Calculated properties

formula & symmetry & system & method & remark & result \\
\hline
Ca$_{4}$Pt$_{2}$Ag & R$\bar{3}$m & - & DFT (r2SCAN) & - & calculated band gap 0.00 eV \\
RhNiCu$_{2}$ & Fm$\bar{3}$m & on the lattice of RhNiZn2 & HSE12 & - & calculated band gap 0.00 eV \\
Ca$_{2}$UPuN$_{4}$ & P2/m & - & DFT (r2SCAN) & - & plasma frequency 0.91 eV; rms Fermi velocity 1.60 ×10⁵ m/s; resistivity times mean free path 108 ×10⁻¹⁶ Ω m²; lowest plasma frequency 0.85 eV; highest plasma frequency 0.95 eV; resistivity times mean free path along best axis 77.9 ×10⁻¹⁶ Ω m² \\
AgPuH$_{2}$Cl$_{8}$ & P$\bar{1}$ & - & r2SCAN+rVV10 & - & magnetisation 0.12 T \\
TlTa$_{3}$O$_{8}$F$_{2}$ & Cmmm & - & a calculation of effective masses (r2SCAN on HSE06's structure, without spin-orbit coupling) & - & holes' distance to the next band at their edge 0.02 eV \\
La$_{2}$MgIr$_{3}$Si$_{4}$ & P$\bar{4}$m2 & - & DFT (r2SCAN) & - & unscreened plasma energy of free electrons 3.80 eV; least unscreened plasma energy over polarisations 2.22 eV; lowest plasmon 15.98 eV; plasmonic quality −ε1/ε2 at 633 nm 0.30; sunlight absorbed by an opaque piece 43 %; daylight through a 10 nm film 38 % \\
Ca2Pt2Al3Sn & Cm & - & DFT (r2SCAN) & - & interband ε2 (3 eV) 13; interband ε2 (5 eV) 5.1 \\
Ir$_{4}$PdAuZn$_{6}$ & I4/mmm & - & BEEF-vdW & doubtful: it includes the strain energy of another functional's geometry & formation energy -0.21 eV/atom \\